Task: estimate the r2SCAN result for tetragonal Li₃TiPt₄ (space group I4/mmm).
Answer: states at the Fermi level per eV per atom of its element (Ti 3d) 0.53 and states at the Fermi level per eV per atom of its element (Pt 5d) 0.12

Task: estimate the r2SCAN result for Ti2Pd3Zn (space group P4mm).
Answer: wavelength (dip in reflectance) 570 nm and reflectance (dip in reflectance) 46 %

Q: What does r2SCAN give for SrTaAsO6 (space group P312)?
A: The mean Bader charge (Sr) is 1.72 e, the mean Bader charge (Ta) is 3.01 e, the mean Bader charge (As) is 2.88 e and the mean Bader charge (O) is -1.27 e.

Q: What does r2SCAN give for orthorhombic Sc₆Ir₂Ga (space group Immm)?
A: The absorption of a small sphere in water (400 to 700 nm) is 17 μm²/μm³ and the absorption of a small sphere in water (700 to 1350 nm) is 5.1 μm²/μm³.

Q: What does r²SCAN+rVV10 with HSE06 band edges give for Fm-3m CrN(100) on I41/amd ScPO4(110)?
A: The valence offset (film less substrate) is 3.87 eV and the conduction offset (film less substrate) is -1.22 eV.

Task: estimate the r2SCAN result for orthorhombic Li₄Ca(BO₃)₂ (space group Pnnm) (300 K).
Answer: lattice thermal conductivity 4.4 W/(m K), isotopically pure lattice thermal conductivity 4.5 W/(m K), lattice thermal conductivity in 100 nm grains 3.1 W/(m K), lattice thermal diffusivity 1.6 mm²/s, isochoric heat capacity 2.73 MJ/(m³ K) and heat capacity weighted anharmonic linewidth percent of frequency 4.0

Task: estimate the r²SCAN + SOC result for electrons in the conduction band of monoclinic Ag₂CdSnSe₃S (space group Cm) (remark: The undoped crystal's own electrons and holes change the coefficient by 10 μV/K or more up to 10¹⁸ per cm³ at 600 K and up to 10¹⁹ at 900 K, and the second set's often at heavier doping and lower temperature too. Those values hang on the gap, and on giving electrons and holes the same relaxation time. r2SCAN usually makes a gap too narrow. HSE06 gives these bands a gap of 0.81 eV).
Answer: Seebeck coefficient at 600 K (doping 1e+18 per cm³) -192 μV/K and Seebeck coefficient at 600 K (doping 1e+19 per cm³) -116 μV/K

Task: estimate the r²SCAN shifted to the HSE06 gap result for monoclinic Sc₂Cr₄Ga₃N₃ (space group C2/c).
Answer: theoretical onset above band gap 0.40 eV, onset of direct absorption at 10 per μm 1.17 eV, direct absorption at 589 nm 62 per μm and efficiency of an ideal solar cell 0.5 μm thick by direct absorption 16.7 %

Task: estimate the r2SCAN result for monoclinic Ca₈B₃N₈ (space group C2/m).
Answer: electrons per atom (filled shells, B 2p) 1.4, band centre from the Fermi level (filled shells, B 2p) -5.76 eV, electrons per atom (filled shells, N 2p) 4.6 and band centre from the Fermi level (filled shells, N 2p) -4.25 eV

Q: What does r²SCAN+rVV10 give for KCdAs (space group P4/nmm)?
A: The relative energy of the half-Heusler form is 255 meV per atom.

Task: estimate the PBEsol + SOC result for SrAuIn3 (space group I4mm).
Answer: root mean square Fermi speed 0.86 ×10⁶ m/s, coupling weighted logarithmic mean phonon energy 7.9 meV, coupling weighted root mean square phonon energy 10 meV, lambda times mean square phonon energy 46 meV², phonon energy below which half of lambda lies 8.3 meV and highest phonon energy 22 meV

Q: What does r2SCAN give for tetragonal VMo₄Cr (space group P4/mmm)?
A: The plasma frequency is 7.04 eV, the rms Fermi velocity is 7.11 ×10⁵ m/s, the resistivity times mean free path is 7.51 ×10⁻¹⁶ Ω m², the lowest plasma frequency is 6.83 eV, the highest plasma frequency is 7.14 eV and the resistivity times mean free path along best axis is 7.50 ×10⁻¹⁶ Ω m².